| Formula | Space group | Functional | Remark | Result | expt. |
|---|---|---|---|---|---|
| BaCl4Pt | I-4m2, tetragonal | HSE06 | - | calculated minimum direct band gap 3.51 eV; calculated band gap in the presence of spin-orbit coupling 3.27 eV; calculated min. direct gap (incl. SOC) 3.34 eV | - |
| Ruddlesden–Popper Sr3Ti2O7 | I4/mmm | HSEsol | - | calculated minimum direct band gap 3.74 eV | - |
| CaCoN2Sr | C2/m, monoclinic | HSE06 | - | calculated minimum direct band gap 1.98 eV | - |
| PmBr2F | R3m | HSE06 | 4f levels left out | calculated minimum direct band gap 4.94 eV | - |
| AlFeH6K | Imma, orthorhombic | HSE06 | - | calculated minimum direct band gap 2.74 eV | - |
| Ca2MgO7Si2 | P-421m, tetragonal | B3LYP | - | calculated minimum direct band gap 7.05 eV | - |
| Cl8K2Mg3 | C2/m, monoclinic | HSE06 | - | calculated minimum direct band gap 6.56 eV; calculated band gap in the presence of spin-orbit coupling 6.47 eV | - |
| SrPaBr6 | C2/c | r2SCAN+rVV10 | - | calculated minimum direct band gap 1.25 eV; calculated band gap in the presence of spin-orbit coupling 1.02 eV | - |
| Cs2S4TiZn | Fddd, orthorhombic | HSE06 | - | calculated minimum direct band gap 3.49 eV; calculated band gap in the presence of spin-orbit coupling 3.49 eV | - |
| AlBrS | Pmmn, orthorhombic | HSE06 | - | calculated minimum direct band gap 3.26 eV; calculated band gap in the presence of spin-orbit coupling 2.91 eV | - |
| KAg2SbS3 | P-1 | r2SCAN+D4 | - | calculated minimum direct band gap 1.99 eV | - |
| Ca2GeS4 | Pnma, orthorhombic | HSE06 | - | calculated minimum direct band gap 3.75 eV; ρ 2.60 g/cm³; ΔE vs. competing phases -33 meV per atom | density 2.58 g/cm³ (orthorhombic) |